Compound & Symmetry & Case & Theory & Theoretical electronic band gap [eV] \\
\hline
Tl$_{4}$V$_{3}$F$_{10}$ & I4/mmm & - & HSE06 & 2.03 \\
Rb2Np3RuO12 & R-3m & - & r2SCAN & 0.00 \\
spinel Ni$_{2}$GeO$_{4}$ & - & -1% (001) biaxial strain & HSE06 & 3.79 \\
ZnHfO$_{3}$ & R3c & - & DD-RSH-CAM & 6.77 \\